First-principles data

Q: What does HSE06 hybrid DFT give for TiTl₂TeO₆ (R3)?
A: The calculated band-gap energy is 2.08 eV.

Task: estimate the HSEsol result for 4H-germanium (+1% strain applied along the [0001] axis).
Answer: calculated band-gap energy 0.62 eV

Task: estimate the r2SCAN+rVV10 result for U₂O₃Cl₄ (C2/m).
Answer: calculated band-gap energy 1.30 eV

Q: What does HSE06 hybrid DFT give for UTl₂Na₃S₆ (C2/m)?
A: The calculated band-gap energy is 0.00 eV.

Q: What does HSE06 hybrid DFT give for RbTaSCl4 (C2) (-2% biaxial strain in the (010) plane)?
A: The calculated band-gap energy is 3.47 eV.

Q: What does r2SCAN meta-GGA give for Cu₂Pt₉Ti (P4/mmm)?
A: The calculated band-gap energy is 0.00 eV.

Task: estimate the GW (G0W0 from r2SCAN) result for Ni₅O₈ (C2/m).
Answer: calculated band-gap energy 1.31 eV

Q: What does HSE06 hybrid DFT give for Li3Lu(BO3)2 (P21/c)?
A: The calculated band-gap energy is 6.59 eV.